Calculated properties

MACE-MPA-0 (machine-learned potential) run on Sc2Zr2Fe2Si3Ge (space group Cm, monoclinic) finished: shear modulus (Hill average) = 73.40 GPa, Young's modulus (Hill average) = 185.1 GPa, highest zone-centre vibration of the computed cell = 403.6 cm⁻¹, energy of mixing from ScZrFeGe2 and ScZrFeSi2 in the C2/m structure = 17.22 meV/atom, Poisson's ratio (Hill average) = 0.261, longitudinal speed of sound in a polycrystal = 6.416 km/s
DFT-HSE06 run on TaMoAu2 (space group Cmmm, orthorhombic) finished: calculated band gap = 0.00 eV
HSE06+D3 run on Sr2SBr2 (space group R-3m, rhombohedral) finished: lowest optical phonon at the zone centre (negative if imaginary) = 55.36 cm⁻¹
DFT-HSE06 run on Ba3CeTh2P6 (space group C2/m, monoclinic) finished: calculated least direct gap = 1.06 eV, calculated band gap with spin-orbit coupling = 0.82 eV, calculated least direct gap with spin-orbit coupling = 0.92 eV
r2SCAN+rVV10 run on C5H10ClN3 (space group P21/c, monoclinic) finished: bulk modulus = 16 GPa
r2SCAN + spin-orbit coupling run on Tm(OH)2Cl (space group P21/m, monoclinic), holes finished: Seebeck coefficient at 300 K (doping 1e+18 per cm³) = 576 μV/K, Seebeck coefficient at 300 K (doping 1e+19 per cm³) = 379 μV/K, Seebeck coefficient at 300 K (doping 1e+20 per cm³) = 194 μV/K, Seebeck coefficient at 300 K (doping 1e+21 per cm³) = 67 μV/K
DFT-HSE06 run on Pd3Au (space group I4/mmm, tetragonal), -2.25% biaxial strain in the (100) plane, other dimensions held finished: lowest optical phonon at the zone centre (negative if imaginary) = 130.3 cm⁻¹
DFT-r2SCAN run on Ba8Y3Pt4O18 (space group Pm-3m, cubic) finished: shear modulus = 46.2 GPa, Young's modulus = 121 GPa, Poisson ratio = 0.31, density = 6.84 g/cm³, hydrostatic bulk modulus = 106 GPa, universal anisotropy index = 1.4